Calculated properties

Calculations on CuHoSb₂ [P4/nmm, no. 129] with r2SCAN yield a ΔSC (no 4f moments) of 0.032 meV, a London penetration depth λL without 4f magnetic moments of 46 nm, a superconducting ξ with 4f magnetism excluded of 4000 nm, a renormalized Sommerfeld coefficient γ0(1 + λep) of 4.0 mJ/(K² mol of formula units), a DOS at EF summed over both spin channels of 0.30 per eV per atom and a free-carrier plasma frequency of 5.1 eV.
Calculations on AuCu3-type Ga₃Ho with r2SCAN yield a ΔSC (no 4f moments) of 0.54 meV, a relative width of the SC gap distribution (4f moments ignored) of 29 %, a London penetration depth λL without 4f magnetic moments of 35 nm, a superconducting ξ with 4f magnetism excluded of 210 nm, a renormalized Sommerfeld coefficient γ0(1 + λep) of 7.1 mJ/(K² mol of formula units) and a DOS at EF summed over both spin channels of 0.44 per eV per atom.